Computed values

DFT-r2SCAN run on LaRuSn3 in Pm-3n finished: total magnetic moment per formula unit = 0.00 μB
WC run on MnAuGa in P63/mmc (remark: other calculations of this phase find no net moment) finished: net magnetic moment = 3.46 μB/formula unit
r²SCAN+rVV10 run on W3MoB4Se11S in P-3m1 finished: magnetic moment = 0.00 μB per formula unit
DFT-r2SCAN run on In2Ge3O2 in P-42_1m finished: net magnetic moment = 0.00 μB/formula unit
DFT-r2SCAN run on La3Ga2CrO9 in P2_12_12_1 finished: total magnetic moment per formula unit = 0.00 μB
DFT-r2SCAN run on ZrCoP in Pnma finished: magnetic moment per formula unit = 0.00 μB
DFT-r2SCAN run on MnIrSi in Pnma finished: magnetic moment = 0.00 μB per formula unit
HSE12s run on Fe2Co2Ni in R3m (remark: another spin order may be lower) finished: total spin moment = 11.59 μB per formula unit
DFT-r2SCAN run on WReC in P6_3/mmc finished: total spin moment per formula unit = 0.00 μB
DFT-r2SCAN run on CrVO2 in R-3m finished: net magnetic moment per formula unit = 0.00 μB
r²SCAN+D4 run on Li2IBr in P4mm finished: magnetic moment = 0.00 μB per formula unit
PBEsol+SOC run on Fe4InGaN2 in P-6m2 (remark: another spin order may be lower) finished: magnetic moment = 3.20 μB per formula unit